Computed values

thallium bismuth disulfide [R-3m, No. 166] was studied in MACE-MPA-0 (machine-learned potential), where its cell volume V (hexagonal axes) equals 336.7 Å³ and its number of atoms in the cell equals 12.
Within DFT-PBEsol, Cs4ZnAs2 [R-3m, No. 166] is found to have a cell volume V (hexagonal axes) of 917.0 Å³ and a number of atoms in the cell of 21.